{"compound": "TaN", "space_group": "P6₃/mmc", "method": "DFT (PBEsol)", "remark": "doubtful", "mean Fermi velocity [10⁵ m/s]": 4.794}
{"compound": "EuSiF₆", "space_group": "P4₂/mcm", "method": "r2SCAN+rVV10", "density [g/cm³]": 4.92, "energy above competing phases [meV/atom]": 38, "cohesive energy [eV/atom]": 5.33}
{"compound": "PdBa₂Li₇", "space_group": "R3m", "method": "r2SCAN meta-GGA", "lead of parallel spins over the best other order [meV per magnetic atom]": 19}
{"compound": "BSeS", "space_group": "Aea2", "method": "r2SCAN, of the electrons alone", "refractive index": 2.836, "birefringence": 0.435}
{"compound": "CH₃Cl", "space_group": "Cmc2₁", "method": "r2SCAN+rVV10", "energy of formation [eV per atom]": -0.32}
{"compound": "ordered Mg₀.₅Zn₀.₅O", "space_group": "Pmc2₁", "system": "+3% uniaxial strain along [100], other dimensions held", "method": "DFT (PBEsol)", "energy relative to the unstrained cell [meV/atom]": 6.449, "uniaxial stress, positive in tension [GPa]": 5.735}
{"compound": "Bi₃YO₄S₂", "space_group": "Pm", "method": "r2SCAN meta-GGA", "net moment [μB per atom]": 0.00}
{"compound": "Li₂RbP", "space_group": "Pmmn", "method": "r2SCAN meta-GGA", "density [g/cm³]": 2.31, "energy above competing phases [meV/atom]": -13, "cohesive energy [eV/atom]": 2.47}
{"compound": "Cd₄SrCs", "space_group": "Imm2", "method": "r2SCAN meta-GGA", "volume [Å³ per atom]": 32.6}
{"compound": "SnZr₅Sb₃", "space_group": "Amm2", "method": "r2SCAN meta-GGA", "calculated band gap [eV]": 0.00}
{"compound": "AuK₅O₂I₂", "space_group": "Pbam", "method": "r2SCAN+rVV10", "net moment [μB per atom]": 0.00}
{"compound": "β-Li₃PO₄", "method": "DFT (PBE)", "static permittivity": 5.7}
{"compound": "Al₃Sr₂BaGe₃H₃", "space_group": "R3", "method": "DFT (PBE)", "remark": "doubtful: it includes the strain energy of another functional's geometry", "energy of formation [eV per atom]": -0.49}
{"compound": "Pd2Pt3Ga", "space_group": "C2/m", "system": "(001) surface", "method": "r2SCAN meta-GGA", "surface energy [J/m²]": 1.30}
{"compound": "BiCdPt₂", "space_group": "P6̄m2", "method": "r2SCAN meta-GGA", "volume [Å³ per atom]": 21.4}
{"compound": "AgZr₂", "space_group": "I4/mmm", "system": "+1.5% biaxial strain in the (001) plane, other dimensions held", "method": "DFT (PBEsol)", "density of states within about 0.2 eV of the Fermi level [states/eV per atom]": 0.605, "mean Fermi velocity [10⁵ m/s]": 4.100, "Drude plasma energy (mean over directions) [eV]": 3.917, "Drude plasma energy (in the basal plane) [eV]": 3.742, "Drude plasma energy (along c) [eV]": 4.244, "resistivity times mean free path, ρλ (mean over directions) [10⁻¹⁶ Ω m²]": 15.80}